DFT results

Sr<sub>2</sub>Co<sub>3</sub>Ge (space group No. 166) / DFT (PBEsol) / bulk modulus 79 GPa
FeCo<sub>4</sub>Al (space group No. 129) / DFT (r2SCAN) / bulk modulus 184 GPa
Ba6Pd2PtAu (space group R3) / DFT (r2SCAN) / bulk modulus 23 GPa
NiAs-type VP (space group P63/mmc) / DFT (r2SCAN) / bulk modulus 122 GPa
Mg<sub>3</sub>HfZr<sub>5</sub>N<sub>3</sub> (space group No. 8) / PET-OMAD-S (machine-learned potential) / bulk modulus 95 GPa
BaRu<sub>2</sub>Sn<sub>2</sub>B (space group No. 123) / DFT (r2SCAN) / bulk modulus 75 GPa
Y4AsS3 (space group I4/mmm) / DFT (r2SCAN) / bulk modulus 94 GPa